Computed values

Crystal  Space group  Theory  Remark  Result
Ba35ZnO36  P1  r2SCAN0  -  total magnetic moment 0.00 μB/formula unit
hexagonal Fe3AlSi2  #191  HISS  other calculations of this phase find no net moment  total magnetic moment 6.23 μB per formula unit
monoclinic CuBiSb2  #12  r2SCAN+rVV10  -  total magnetic moment 0.00 μB/formula unit
orthorhombic Nb2Ni  #69  r2SCAN  -  net moment 0.00 μB/formula unit
tetragonal Mn2Co4GaP  #123  r2SCAN  -  net magnetic moment 10.01 μB/formula unit
monoclinic V3B2O8  #12  PBE  -  total magnetization 0.00 μB per formula unit
Na2MoO4  Fd-3m  r2SCAN  -  net moment m per formula unit 0.00 Bohr magnetons
cubic Laves phase ScCo2  -  PBEsol  -  net moment per formula unit 0.00 μB
tetragonal Ba4MnO4N  #129  r2SCAN  -  magnetic moment 0.00 μB per formula unit
TiRuO4  P2/c  r2SCAN  -  magnetic moment 0.00 μB per formula unit
double perovskite Ba2TmNbO6  -  r2SCAN+rVV10  4f moments left out  net magnetic moment 0.00 μB per formula unit
rhombohedral Na3GdI3Br3  #146  r2SCAN+rVV10  -  total magnetic moment 7.0 μB per formula unit